Simulation summary

Crystal & Symmetry & System & Theory & Remark & Calculated Eg [eV] \\
\hline
K3La2SmS6 & C2/m & - & HSE06 hybrid DFT & 4f levels left out & 3.38 \\
C36H38N4O2 & #5 & - & HSE06 hybrid DFT & - & 3.42 \\
ScVCr2O6 & #146 & - & HSE06 hybrid DFT & not the ground state & 3.23 \\
LaIr2Al3 & Cmcm & (110) surface, 6.2 Å film & HSE06 hybrid DFT & - & 0.00 \\